Computed values

r²SCAN gives rhombohedral MoWTaP3 (space group R3, No. 146) a unit-cell volume (hexagonal axes, Z = 3) of 267.7 Å³.
r²SCAN gives hexagonal CuLaP (space group P6_3/mmc, No. 194) a unit-cell volume (Z = 2) of 120.1 Å³.
r²SCAN predicts that SnPbSe4O12 (space group P-1) has a unit-cell volume (Z = 1) of 281.2 Å³.
MACE-MPA-0 (machine-learned potential) gives tetragonal In2Rh (space group I4/mcm, No. 140) a unit-cell volume (12 atoms) of 248.3 Å³ and a volume per atom of 20.69 Å³.
r²SCAN gives GdNiO3 (space group Pnma) a unit-cell volume (Z = 4) of 214.6 Å³.
PBEsol predicts that rhombohedral ScGaN2 (space group R3m, No. 160) has a unit-cell volume (hexagonal axes) of 153.9 Å³, a number of formula units Z of 3 and a volume per atom of 12.83 Å³.
PBEsol+SOC gives YPd2Si2 (space group I4/mmm) a unit-cell volume of 166.3 Å³, a number of formula units Z of 2 and a volume per atom of 16.63 Å³.
LDA predicts that tetragonal BaCsCl3 (space group P4/mbm, No. 127) has a unit-cell volume of 363.2 Å³ and a number of formula units Z of 2.
r²SCAN gives monoclinic K2GeSeTe (space group P2_1/m, No. 11) a unit-cell volume (Z = 2) of 364.5 Å³.
PBE gives Ca4CTeI2 (space group C2/m) a unit-cell volume (16 atoms) of 482.0 Å³.
rMS-RPBEl predicts that cubic perovskite NbBaO3 has a unit-cell volume (Z = 1) of 69.87 Å³.
rSCAN gives Au (space group Fm-3m) a unit-cell volume (4 atoms) of 71.00 Å³.
r2SCAN+rVV10 gives trigonal WLi2KO3F3 (space group P3, No. 143) a unit-cell volume (10 atoms) of 140.8 Å³.
r²SCAN predicts that orthorhombic ThScAsTe2 (space group Cmcm, No. 63) has a unit-cell volume of 571.4 Å³, a number of atoms in the cell of 20 and a volume per atom of 28.57 Å³.
r²SCAN gives rhombohedral Mn2TeSe (space group R3m, No. 160) a unit-cell volume (hexagonal axes, 12 atoms) of 335.3 Å³.
r²SCAN predicts that Zr3MnIr2 (space group Cmmm) has a unit-cell volume (24 atoms) of 431.3 Å³.